r²SCAN+U+rVV10 gives Ni<sub>2</sub>(SeO<sub>3</sub>)(SeO<sub>4</sub>) [Cm] a valence-band density-of-states effective mass of 7.6 m₀, an effective valence band density of states (300 K) of 5.2e+20 per cm³ and a VB1–VB2 splitting in the spin channel of the VBM of 0.03 eV. PET-OMat-S (machine-learned potential) predicts that In<sub>4</sub>Cd<sub>3</sub> [R-3m] (remark: doubtful: it relaxed to a cell whose proportions differ from the given one's by over 8%) has an elastic stiffness coefficient c<sub>11</sub> of 47.57 GPa, an elastic stiffness coefficient c<sub>12</sub> of 31.49 GPa, an elastic stiffness coefficient c<sub>13</sub> of 27.44 GPa, an elastic stiffness coefficient c<sub>33</sub> of 52.07 GPa and an elastic stiffness coefficient c<sub>44</sub> of 4.18 GPa. r2SCAN meta-GGA predicts that Cd(BF<sub>4</sub>)F [C2/c] has a first-neighbor distance r(B–F) of 1.40 angstrom and a first-neighbor distance r(Cd–F) of 2.09 angstrom. r2SCAN meta-GGA gives interstitial S in Ba<sub>5</sub>Ga<sub>6</sub>O<sub>14</sub> [Cmc2<sub>1</sub>] a change in cell volume induced by one extra sulfur atom of 9.6 Å3 and a net cell magnetic moment change ΔM for one added S atom of 0.00 μ_B. r²SCAN with spin–orbit coupling gives electrons as charge carriers in Rb<sub>3</sub>SiF<sub>7</sub> [P4/mbm] a maximum PF/τ at 300 K of 2.9 ×10¹⁰ W/(m K² s), a maximum PF/τ at 600 K of 8.2 ×10¹⁰ W/(m K² s) and a maximum PF/τ at 900 K of 15 ×10¹⁰ W/(m K² s). r²SCAN with spin–orbit coupling predicts that Co<sub>2</sub>WAl [P4/mmm] has an orbital moment per Co atom (M ∥ c) of 0.065 μ_B and an orbital magnetic moment of cobalt with spins along the a axis of 0.067 μ_B. r2SCAN meta-GGA gives Ba<sub>2</sub>Cu<sub>2</sub>IrO<sub>6</sub> [R-3m] (remark: has imaginary modes; may be too low, without LO-TO splitting) a maximum phonon frequency of 686 1/cm. r²SCAN+rVV10 shifted to the HSE06 gap gives InSbS<sub>4</sub> [P2/m] a theoretical absorption onset energy minus bandgap of 0.48 eV, an absorption threshold for vertical transitions at α = 10 μm⁻¹ of 2.24 eV, a direct contribution to the absorption coefficient at 589 nm of 9.0 per μm and an ideal solar cell efficiency η (thickness L = 0.5 μm, direct absorption) of 19.1 %. r²SCAN+rVV10 predicts that LaRuF<sub>7</sub> [P2<sub>1</sub>/c] has an E<sub>f</sub> of -3.1 eV atom⁻¹. r2SCAN meta-GGA predicts that HfPd<sub>4</sub>Au<sub>3</sub> [P4/mmm] has a theoretical E<sub>gap</sub> with SO coupling of 0.00 eV. r²SCAN with spin–orbit coupling predicts that electrons as charge carriers in BaAuP [P6<sub>3</sub>/mmc] (remark: The undoped crystal's own electrons and holes change the coefficient by 10 μV/K or more up to 10²⁰ per cm³ at 300 K, up to 10²⁰ at 600 K and up to 10²¹ at 900 K, and the second set's often at heavier doping and lower temperature too. Those values hang on the overlap, and on giving electrons and holes the same relaxation time. r2SCAN can close a real gap) has a maximum PF/τ at 300 K of 6.5 ×10¹⁰ W/(m K² s), a maximum PF/τ at 600 K of 21 ×10¹⁰ W/(m K² s) and a maximum PF/τ at 900 K of 36 ×10¹⁰ W/(m K² s). r2SCAN meta-GGA gives ScPd<sub>2</sub>In<sub>2</sub> [R-3m] a λ<sub>dip</sub> (reflectance) of 460 nm and a dip reflectance of 42 %.